Cu₂In₂Te₃S (space group C2), substitutional Sn impurity at the In site (SnIn) | DD-RSH-CAM | (+/0) thermodynamic transition level above the valence band edge 0.91 eV | (+/0) thermodynamic transition level below the conduction band edge 0.34 eV | (0/-) thermodynamic transition level above the valence band edge 1.02 eV | (0/-) thermodynamic transition level below the conduction band edge 0.23 eV
amorphous Si85Y9Al6 oxynitride with 37% N | r2SCAN+rVV10 (remark: a learned potential made the glass; this method failed its lab check; its conductivities tend to be low) | Allen–Feldman (AF) thermal conductivity at T = 300 K 0.997 W/(m K) | D_th at 300 K 0.518 mm²/s
RbCdZrF₇ (space group Cmcm) | r2SCAN (remark: has imaginary modes) | phonon ω_min (imaginary modes negative) -45 cm⁻¹ | phonon cutoff frequency 601 cm⁻¹ | ω_LO,max at Γ 601 cm⁻¹
Rb₃ZnF₆ (space group I4/m) | HSE06 | highest Zn on-site moment magnitude within atom-centered spheres 0.32 μB | highest F on-site moment magnitude within atom-centered spheres 0.17 μB
HfAl₂F₈ (space group C2/m), (010) biaxial strain, ε = -2% | HSE06 | longest Hf bond length in the first coordination shell 1.997 Å | perpendicular strain ε_⊥ along the (010) normal 0.642 %
Magnéli phase Ti₅O₉ | HSE06 | E (HSE06) 231 GPa | shear modulus 89.1 GPa | B (HSE06) 187 GPa
stannite Cu₂ZnSiTe₄ (space group I4̄2m), (100) biaxial strain, ε = +2.4% | HISS+SOC | computed E_g (direct) 1.237 eV | ΔE vs. the undeformed cell 6.963 meV atom⁻¹ | average in-plane stress (tensile positive) 1.704 GPa; vs experiment: unstrained Cu2ZnSiTe4 (stannite, I-42m): band gap = 1.47 eV (300 K, direct)
CdAlAsSe (space group R3m), As-site vacancy (VAs) | DD-RSH-CAM (remark: further charges may be stable) | (-/2-) thermodynamic transition level above the valence band edge 2.02 eV | (-/2-) thermodynamic transition level below the conduction band edge 0.32 eV
(001)-oriented La₄YTe₇ surface (space group C2/m) | r2SCAN | ΔE_ads of undissociated H₂O at the r²SCAN level -0.98 eV
MgAuAs (space group P6₃mc) | PET-OMAD-S (machine-learned potential) | lowest optical-branch frequency at the BZ center (negative for an imaginary mode) 47.01 cm⁻¹
MoSi₂N₄/GaS bilayer | r2SCAN+rVV10 with HSE06 band edges (remark: this method failed a lab check: barrier for holes) | valence band discontinuity ΔE_v (positive if higher in GaS) -0.842 eV
(111)-oriented CaScS₂F surface (space group P4/nmm), Ca termination above S | r2SCAN | surface formation energy 0.58 J/m^2